Computed values

| crystal | space group | theory | result |
|---|---|---|---|
| Pb<sub>2</sub>NpTeO<sub>8</sub> | P2<sub>1</sub>/c, No. 14 | r2SCAN | magnetisation μ<sub>0M</sub> 0.066 T |
| RhRu<sub>2</sub>O<sub>6</sub> | P321, No. 150 | r2SCAN | magnetisation μ<sub>0M</sub> 0.11 T; Fermi-level spin polarization 0.0 % |
| KIr(HF<sub>2</sub>)F<sub>4</sub> | P1, No. 1 | r2SCAN | magnetisation μ<sub>0M</sub> 0.091 T |
| C<sub>26</sub>H<sub>18</sub>Br<sub>4</sub>CuN<sub>4</sub>O<sub>2</sub> | P-1, No. 2 | r2SCAN+rVV10 | magnetisation μ<sub>0M</sub> 0.019 T |
| Mn<sub>2</sub>AuGe<sub>2</sub> | Pmma, No. 51 | r2SCAN | magnetisation μ<sub>0M</sub> 0.45 T; Fermi-level spin polarization 11 % |
| Ca<sub>2</sub>CoNpO<sub>6</sub> | P2<sub>1</sub>/c, No. 14 | r2SCAN+U | magnetisation μ<sub>0M</sub> 0.37 T |
| Ca<sub>6</sub>Sb<sub>2</sub>PS | P2<sub>1</sub>/c, No. 14 | r2SCAN+rVV10 | magnetisation μ<sub>0M</sub> 0.040 T; Fermi-level spin polarization 94 % |
| Ta<sub>3</sub>Mo(PO<sub>4</sub>)<sub>6</sub> | R3, No. 146 | r2SCAN+U | magnetisation μ<sub>0M</sub> 0.072 T |
| CrCo<sub>2</sub>GaC | P4/mmm, No. 123 | r2SCAN | magnetisation μ<sub>0M</sub> 0.79 T; Fermi-level spin polarization -39 % |
| SrCo<sub>2</sub>F<sub>6</sub> | P-31m, No. 162 | r2SCAN+U | magnetisation μ<sub>0M</sub> 0.54 T |
| AgMnHF<sub>6</sub> | P1, No. 1 | r2SCAN+U | magnetisation μ<sub>0M</sub> 0.31 T |
| V3Ru4Si | R-3m | r2SCAN | magnetisation μ<sub>0M</sub> 0.19 T; Fermi-level spin polarization 56 % |
| Rb<sub>3</sub>CeAc<sub>2</sub>S<sub>6</sub> | C2/m, No. 12 | r2SCAN+rVV10 | magnetisation μ<sub>0M</sub> 0.031 T |
| Ti<sub>5</sub>TaCo<sub>6</sub> | Immm, No. 71 | r2SCAN | magnetisation μ<sub>0M</sub> 0.46 T; Fermi-level spin polarization 70 % |
| La<sub>5</sub>In<sub>2</sub>Bi<sub>2</sub> | Cmce, No. 64 | r2SCAN+rVV10 | magnetisation μ<sub>0M</sub> 0.037 T; Fermi-level spin polarization 77 % |
| ScZrP | Pnma, No. 62 | r2SCAN | magnetisation μ<sub>0M</sub> 0.029 T; Fermi-level spin polarization 30 % |